DFT results

Formula, Space group, Theory, Result
Cs₂BiCuCl₆, R3̄m, HSE06, theoretical E_gap 2.5 eV
ordered In₀.₂Al₀.₈P, Pna2₁, r²SCAN, electronic dielectric permittivity ε_el (r2SCAN meta-GGA) 7.77
Cu₂MgBr₄, P4̄2m, r²SCAN+rVV10, total magnetic moment per atom 0.0 μB per atom
ZnBeB₂O₅, P2₁/c, r²SCAN, mass per unit volume 3.28 g cm⁻³; ΔE vs. competing phases 38 meV/atom; crystal binding energy relative to isolated atoms 6.00 eV/atom
U₂BC₂, Cmcm, r²SCAN, volume per atom 14 Å³ per atom
BeH2B2O5, C2, r²SCAN, theoretical direct band gap 8.48 eV
InAlSiO₄, P6₃, r²SCAN+rVV10, total magnetic moment per atom 0.0 μB per atom
KMnO₂, Pmn2₁, r²SCAN+U+rVV10, theoretical E_gap 2.3 eV
Hf4Ir3, I-43d, GGA-PBE, total magnetic moment per atom 0.0 μB per atom
TaVO₄, Pnc2, r²SCAN+rVV10, ΔE vs. competing phases 12 meV/atom
Yb₂MgI₆, P3̄1m, r²SCAN+rVV10, E_form -1.6 eV/atom
Eu(OH)₂, P3̄m1, r²SCAN+rVV10, volume per atom 12 Å³ per atom